N-for-Ge substitution at the Al/Ge interface, Al(001) on Ge(001), incorporated dose: 1.55x10^14 at/cm2
functional: HSE
remark: another sort of site lies lower; an idealized interface; the same calculation in r2SCAN failed its lab check
energy change on moving the impurity from the main interface site to a substitutional site in the germanium interior: 3.06 eV
relative energy (Ge site in the 3rd Ge atomic layer vs. main interface site): 2.53 eV
energy difference ΔE for Ge-site substitution in the first Ge atomic layer, measured from the main interface site: 0.00 eV
E(interstitial at interface) − E(main interface site): -0.68 eV

Y₃Ge₅(0001)/Ge(111) contact with Ga dopant atoms on interfacial Ge sites, incorporated dose: 1.2x10^14 at/cm2
functional: r²SCAN
remark: an idealized interface; this method failed its lab check
energy change on moving the impurity from the main interface site to a substitutional site in the germanium interior: 0.49 eV
substitutional dopant energy in the sixth germanium atomic layer from the interface, referenced to the primary interface site: 0.34 eV
relative energy (Ge site in the 3rd Ge atomic layer vs. main interface site): 0.12 eV
relative energy (Ge site in the 2nd Ge atomic layer vs. main interface site): 0.00 eV
energy difference ΔE for Ge-site substitution in the first Ge atomic layer, measured from the main interface site: 0.39 eV
solute energy relative to the main interface site (substituted for Ge, second atomic layer on the Y₃Ge₅ side): 0.50 eV

Te in place of Si at the interface of C49-TiSi2(131) on Si(111), 1.3×10¹⁴ per cm²
functional: HSE
remark: an idealized interface; the same calculation in r2SCAN failed its lab check
energy change on moving the impurity from the main interface site to a substitutional site in the silicon interior: 2.29 eV
relative energy (Si site in the 3rd Si atomic layer vs. main interface site): 0.40 eV
energy difference ΔE for Si-site substitution in the first Si atomic layer, measured from the main interface site: 0.00 eV
energy difference between X_Si in bulk C49-TiSi₂ and the impurity at the main interface site (bulk minus interface): 2.35 eV

Sb in place of As at the interface of In0.25Ga0.75As on GaAs(001), 1.56×10¹⁴ per cm²
functional: r²SCAN
energy difference ΔE (As site in the bulk-like region of GaAs minus main interfacial site): 0.00 eV
E(As site, 8th atomic layer of GaAs) − E(main interface site): 0.00 eV
ΔE vs. main interface site (As site, GaAs atomic layer 4): 0.00 eV
solute energy relative to the main interface site (substituted for As, second atomic layer on the GaAs side): 0.00 eV
total energy with the impurity replacing As in the first atomic layer of In₀.₂₅Ga₀.₇₅As minus that with it at the main interface site: 0.04 eV
energy difference ΔE (As site in the bulk-like region of In₀.₂₅Ga₀.₇₅As minus main interfacial site): 0.04 eV

Sc₃Si₅(112̄0)/Si(001) contact with Ge dopant atoms on interfacial Si sites, incorporated dose: 1.12x10^14 at/cm2
functional: HSE
remark: an idealized interface; the same calculation in r2SCAN failed its lab check
energy change on moving the impurity from the main interface site to a substitutional site in the silicon interior: 0.21 eV
relative energy (Si site in the 3rd Si atomic layer vs. main interface site): 0.18 eV
energy difference ΔE for Si-site substitution in the first Si atomic layer, measured from the main interface site: 0.00 eV
total energy with the impurity replacing Si in the first atomic layer of Sc₃Si₅ minus that with it at the main interface site: -0.01 eV
energy difference ΔE (Si site in the bulk-like region of Sc₃Si₅ minus main interfacial site): 0.16 eV

Al in place of Si at the interface of Er3Si5(0001) on Si(111), 1.3×10¹⁴ per cm²
functional: r²SCAN
remark: an idealized interface; this method failed its lab check
energy change on moving the impurity from the main interface site to a substitutional site in the silicon interior: 0.94 eV
substitutional dopant energy in the sixth silicon atomic layer from the interface, referenced to the primary interface site: 0.76 eV
relative energy (Si site in the 3rd Si atomic layer vs. main interface site): 0.45 eV
relative energy (Si site in the 2nd Si atomic layer vs. main interface site): 0.00 eV
energy difference ΔE for Si-site substitution in the first Si atomic layer, measured from the main interface site: 0.43 eV
solute energy relative to the main interface site (substituted for Si, second atomic layer on the Er₃Si₅ side): 0.11 eV

Sb in place of Si at the interface of PtSi(110) on Si(111), 1.3×10¹⁴ per cm²
functional: HSE
remark: an idealized interface; the same calculation in r2SCAN failed its lab check
energy change on moving the impurity from the main interface site to a substitutional site in the silicon interior: 1.18 eV
relative energy (Si site in the 3rd Si atomic layer vs. main interface site): 0.80 eV
total energy with the impurity replacing Si in the first atomic layer of PtSi minus that with it at the main interface site: 0.00 eV
energy difference ΔE (Si site in the bulk-like region of PtSi minus main interfacial site): 1.53 eV

Se in place of Ge or Si at the interface of SiO2 on Si0.5Ge0.5(001), 1.62×10¹⁴ per cm²
functional: r²SCAN
remark: another sort of site lies lower; energies inside the oxide are probably several eV too high; a lone dopant may differ; an idealized interface; this method failed its lab check
energy difference ΔE (Ge site in the bulk-like region of Si₀.₅Ge₀.₅ minus main interfacial site): 0.73 eV
energy difference ΔE (Si site in the bulk-like region of Si₀.₅Ge₀.₅ minus main interfacial site): 0.86 eV
E(Si site, 6th atomic layer of Si₀.₅Ge₀.₅) − E(main interface site): 0.90 eV
energy relative to the main interface site (Ge site, third atomic layer of Si₀.₅Ge₀.₅): 0.86 eV
energy relative to the main interface site (Si site, third atomic layer of Si₀.₅Ge₀.₅): 0.52 eV
solute energy relative to the main interface site (substituted for Ge, second atomic layer on the Si₀.₅Ge₀.₅ side): 0.13 eV

H_i at the Al(001)/Ge(001) interface, incorporated dose: 1.55x10^14 at/cm2
functional: r²SCAN
remark: an idealized interface; this method failed its lab check
energy of an interstitial in Ge away from the interface, relative to the main interface site: 1.19 eV
E(interstitial at interface) − E(main interface site): 0.00 eV
ΔE(X_Al, interface) vs. main interface site: -0.07 eV
energy of an interstitial in Al away from the interface, relative to the main interface site: 0.31 eV

H as an interstitial at the interface of C49-TiSi2(131) on Si(111), 1.3×10¹⁴ per cm²
functional: r²SCAN
remark: an idealized interface; this method failed its lab check
energy of an interstitial in Si away from the interface, relative to the main interface site: 1.65 eV
E(interstitial at interface) − E(main interface site): 0.00 eV
interstitial impurity energy in bulk C49-TiSi₂ relative to the main interface site: 1.16 eV
energy difference between X_Si in bulk C49-TiSi₂ and the impurity at the main interface site (bulk minus interface): 1.17 eV

interstitial hydrogen atom at the interface of SiO₂ grown on (001)-oriented Si₀.₇₅Ge₀.₂₅, incorporated dose: 1.66x10^14 at/cm2
functional: HSE
remark: another sort of site lies lower; energies inside the oxide are probably several eV too high; an idealized interface; this method failed its lab check
E(interstitial in Si₀.₇₅Ge₀.₂₅ bulk) − E(main interface site): 0.49 eV
ΔE(X_O, interface) vs. main interface site: -0.51 eV
E(interstitial at interface) − E(main interface site): 0.00 eV
E(interstitial in SiO₂ bulk) − E(main interface site): 0.96 eV

interfacial As-site Bi in the Al₀.₂₅Ga₀.₇₅As/GaAs(001) heterostructure, incorporated dose: 1.56x10^14 at/cm2
functional: HSE
energy difference ΔE (As site in the bulk-like region of GaAs minus main interfacial site): 0.00 eV
ΔE vs. main interface site (As site, GaAs atomic layer 4): 0.00 eV
solute energy relative to the main interface site (substituted for As, second atomic layer on the GaAs side): 0.00 eV
energy difference ΔE (As site in the bulk-like region of Al₀.₂₅Ga₀.₇₅As minus main interfacial site): 0.08 eV

Si₀.₅Ge₀.₅/Si(111) heterostructure with an interfacial Ge or Si atom replaced by Zn, incorporated dose: 1.95x10^14 at/cm2
functional: r²SCAN
remark: the alloy is an ordered stand-in
energy change on moving the impurity from the main interface site to a substitutional site in the silicon interior: 0.45 eV
substitutional dopant energy in the sixth silicon atomic layer from the interface, referenced to the primary interface site: 0.45 eV
relative energy (Si site in the 3rd Si atomic layer vs. main interface site): 0.42 eV
energy difference ΔE for Si-site substitution in the first Si atomic layer, measured from the main interface site: 0.30 eV
total energy with the impurity replacing Ge in the first atomic layer of Si₀.₅Ge₀.₅ minus that with it at the main interface site: 0.08 eV
total energy with the impurity replacing Si in the first atomic layer of Si₀.₅Ge₀.₅ minus that with it at the main interface site: 0.03 eV

NiSi(100)/Si(111) contact with Bi dopant atoms on interfacial Si sites, incorporated dose: 1.3x10^14 at/cm2
functional: HSE
remark: the contact is strongly strained; an idealized interface; the same calculation in r2SCAN failed its lab check
energy change on moving the impurity from the main interface site to a substitutional site in the silicon interior: 0.93 eV
relative energy (Si site in the 3rd Si atomic layer vs. main interface site): 0.39 eV
energy difference ΔE for Si-site substitution in the first Si atomic layer, measured from the main interface site: 0.00 eV
energy difference ΔE (Si site in the bulk-like region of NiSi minus main interfacial site): 1.40 eV